DFT results

Q: What does PBEsol+DMFT give for Mo₂TiSe₆ (P3̄1m)?
A: The largest lasting magnetic moment of any d shell in the paramagnetic regime is 0.220 Bohr magnetons, the largest instantaneous d-shell magnetic moment is 1.831 Bohr magnetons and the quasiparticle mass enhancement is 1.158.

Task: estimate the PBEsol+DMFT result for LaNi₂Si (R3̄m).
Answer: largest lasting magnetic moment of any d shell in the paramagnetic regime 0.058 Bohr magnetons, largest instantaneous d-shell magnetic moment 0.990 Bohr magnetons and quasiparticle mass enhancement 1.169

Q: What does PBEsol+DMFT give for NbRhAl2 (P4/mmm)?
A: The largest lasting magnetic moment of any d shell in the paramagnetic regime is 0.096 Bohr magnetons, the largest instantaneous d-shell magnetic moment is 1.713 Bohr magnetons and the quasiparticle mass enhancement is 1.091.

Task: estimate the PBEsol+DMFT result for ZrFe₂Ge (Fm3̄m).
Answer: largest lasting magnetic moment of any d shell in the paramagnetic regime 0.112 Bohr magnetons and largest instantaneous d-shell magnetic moment 1.666 Bohr magnetons

Task: estimate the PBEsol+DMFT result for Fe₄Al₃Ge (Im3̄m).
Answer: largest lasting magnetic moment of any d shell in the paramagnetic regime 0.395 Bohr magnetons, largest instantaneous d-shell magnetic moment 1.670 Bohr magnetons and quasiparticle mass enhancement 1.538

Q: What does PBEsol+DMFT give for the neutral titanium vacancy (next to 4 Ti and 12 Zn) in ordered Zr₀.₂₅Ti₀.₇₅Zn₂ (P3m1) (36-atom cell)?
A: The largest lasting magnetic moment of any d shell in the paramagnetic regime is 1.064 Bohr magnetons and the largest instantaneous d-shell magnetic moment is 1.955 Bohr magnetons.

Task: estimate the PBEsol+DMFT result for CoAu₅In₂ (Pmm2).
Answer: largest lasting magnetic moment of any d shell in the paramagnetic regime 1.618 Bohr magnetons and largest instantaneous d-shell magnetic moment 1.849 Bohr magnetons

Q: What does PBEsol+DMFT give for CrFePt₆ (P4/mmm) (+1.6% biaxial strain in the (110) plane, other dimensions held)?
A: The largest lasting magnetic moment of any d shell in the paramagnetic regime is 3.795 Bohr magnetons and the largest instantaneous d-shell magnetic moment is 3.981 Bohr magnetons.